{"compound": "RbCdZrF7", "space_group": "Cmcm", "method": "PBE0", "total magnetic moment [μB per formula unit]": 0.00}
{"compound": "La2 Mn1 N3", "space_group": "#71", "method": "r²SCAN", "total magnetic moment [μB per formula unit]": 0.00}
{"compound": "FeTe2", "space_group": "P63/mmc", "method": "GGA-PBE", "remark": "another spin order may be lower", "total magnetic moment [μB per formula unit]": 1.72}
{"compound": "Ba2 F6 Ti1", "space_group": "#4", "method": "r2SCAN+U", "total magnetic moment [μB per formula unit]": 0.00}
{"compound": "Cs2 Cu1 F6 Tl1", "space_group": "#225", "method": "AM05", "remark": "other calculations of this phase find no net moment", "total magnetic moment [μB per formula unit]": 1.41}
{"compound": "Al2 Fe1 N4 Si1", "space_group": "#31", "method": "r²SCAN", "total magnetic moment [μB per formula unit]": 0.00}
{"compound": "Fe2Te3O12", "space_group": "P21/c", "method": "HSE", "remark": "not the ground state", "total magnetic moment [μB per formula unit]": 10.00}
{"compound": "Nd2 O5 Re1", "space_group": "#87", "method": "r²SCAN", "remark": "4f moments left out", "total magnetic moment [μB per formula unit]": 0.00}